Calculated properties

r2SCAN predicts that AuIr2S4 (P2/m) has a cell volume V (7 atoms) of 151.3 Å³.

PET-OMATPES (a learned potential that was trained on r2SCAN), at its own relaxed structure and not DFT's gives Zr2Ag (I4/mmm) a conventional cell volume of 127.7 Å³ and a number of formula units Z of 2.

PBEsol predicts that WRh3 (Pm-3m) has a unit cell volume of 55.60 Å³, a number of atoms in the cell of 4 and a volume per atom of 13.90 Å³.

r2SCAN gives Ni9Ge (R-3m) a unit-cell volume (hexagonal axes) of 1289 Å³ and a number of formula units Z of 12.

SevenNet-l3i5 (machine-learned potential) predicts that NbSb (P213) has a unit cell volume of 163.9 Å³ and a number of atoms in the cell of 8.

r2SCAN gives GeRh5Si2 (Pbam) a volume of the unit cell (16 atoms) of 218.1 Å³ and a volume per atom of 13.63 Å³.

PET-MAD-S 1.6 (machine-learned potential) predicts that Mg3Se2Te2Zn (Pmm2) has a unit-cell volume of 230.0 Å³, a number of atoms in the cell of 8 and a volume per atom of 28.75 Å³.

LDA gives MoNbS4 (P-6m2) a unit cell volume of 105.0 Å³ and a number of atoms in the cell of 6.

HSE06 gives Al2CaMg2N4 (Cm) a unit cell volume (18 atoms) of 214.5 Å³.

r2SCAN predicts that Al3PdY4 (P4/mmm) has a conventional cell volume of 183.4 Å³, a number of atoms in the cell of 8 and a volume per atom of 22.93 Å³.

r2SCAN+rVV10 predicts that CaHNa2Sb (P4/mmm) has a volume of the conventional unit cell (Z = 1) of 106.6 Å³.

SevenNet-l3i5+D3(BJ) (machine-learned potential) predicts that Hg7S5Se2 (I-4m2) has a unit cell volume of 756.6 Å³ and a number of atoms in the cell of 28.

GFN1-xTB (tight binding) gives 3C-gallium(III) phosphide a unit cell volume (8 atoms) of 180.3 Å³.

AM05 predicts that ordered Sn0.25Si0.75O2 (P-4) has a volume of the conventional unit cell of 201.5 Å³ and a number of atoms in the cell of 12.

r2SCAN predicts that AlBe2CuS4 (Pmn21) has a unit cell volume (16 atoms) of 261.8 Å³.

PET-OMat-S (machine-learned potential) predicts that CGeSi2 (R3m) has a unit cell volume (hexagonal axes) of 192.8 Å³, a number of atoms in the cell of 12 and a volume per atom of 16.07 Å³.